First-principles data

La2MgZn3Ge4 (P-4m2) | r²SCAN | average volume of lanthanum atoms by Bader partitioning 23.5 Å^3 | average volume of magnesium atoms by Bader partitioning 6.6 Å^3 | average volume of zinc atoms by Bader partitioning 16.1 Å^3 | average volume of germanium atoms by Bader partitioning 25.9 Å^3
triclinic Sr$_4$ZrN$_4$ (P$\bar{1}$) | r²SCAN | average volume of strontium atoms by Bader partitioning 19.5 Å^3 | average volume of zirconium atoms by Bader partitioning 13.9 Å^3 | average volume of nitrogen atoms by Bader partitioning 21.5 Å^3
tetragonal CaCu$_9$Al$_4$ (I4/mcm) | r²SCAN | average volume of calcium atoms by Bader partitioning 14.2 Å^3 | average volume of copper atoms by Bader partitioning 16.4 Å^3 | average volume of aluminum atoms by Bader partitioning 9.0 Å^3
tetragonal Y$_2$Pt$_4$CuP$_3$ (P$\bar{4}$m2) | r²SCAN | average volume of yttrium atoms by Bader partitioning 14.8 Å^3 | average volume of platinum atoms by Bader partitioning 20.3 Å^3 | average volume of copper atoms by Bader partitioning 12.2 Å^3 | average volume of phosphorus atoms by Bader partitioning 15.3 Å^3
orthorhombic NbPt$_5$Al$_4$ (Pmmm) | r²SCAN | average volume of niobium atoms by Bader partitioning 13.7 Å^3 | average volume of platinum atoms by Bader partitioning 22.9 Å^3 | average volume of aluminum atoms by Bader partitioning 5.0 Å^3
orthorhombic MgPdAl (Imma) | r²SCAN | average volume of magnesium atoms by Bader partitioning 6.3 Å^3 | average volume of palladium atoms by Bader partitioning 29.4 Å^3 | average volume of aluminum atoms by Bader partitioning 13.9 Å^3
monoclinic C$_{12}$H$_{14}$O$_6$ (P2$_1$/c) | r²SCAN+rVV10 | average volume of carbon atoms by Bader partitioning 8.2 Å^3 | average volume of hydrogen atoms by Bader partitioning 5.5 Å^3 | average volume of oxygen atoms by Bader partitioning 15.5 Å^3
hexagonal BaMgGa (P$\bar{6}$2m) | r²SCAN | average volume of barium atoms by Bader partitioning 30.2 Å^3 | average volume of magnesium atoms by Bader partitioning 14.8 Å^3 | average volume of gallium atoms by Bader partitioning 46.3 Å^3
monoclinic Rb$_2$AgPuBr$_6$ (P2$_1$/c) | r²SCAN+U | average volume of rubidium atoms by Bader partitioning 29.7 Å^3 | average volume of silver atoms by Bader partitioning 20.5 Å^3 | average volume of plutonium atoms by Bader partitioning 21.4 Å^3 | average volume of bromine atoms by Bader partitioning 40.8 Å^3
monoclinic Sr$_4$Mg$_3$Ag$_2$ (C2/m) | r²SCAN | average volume of strontium atoms by Bader partitioning 28.3 Å^3 | average volume of magnesium atoms by Bader partitioning 30.6 Å^3 | average volume of silver atoms by Bader partitioning 48.8 Å^3
cubic ScCo (Pm$\bar{3}$m) | r²SCAN | average volume of scandium atoms by Bader partitioning 10.7 Å^3 | average volume of cobalt atoms by Bader partitioning 20.2 Å^3
K3Na2AgF9 (C2/m) | r²SCAN | average volume of potassium atoms by Bader partitioning 19.9 Å^3 | average volume of sodium atoms by Bader partitioning 7.4 Å^3 | average volume of silver atoms by Bader partitioning 11.2 Å^3 | average volume of fluorine atoms by Bader partitioning 16.1 Å^3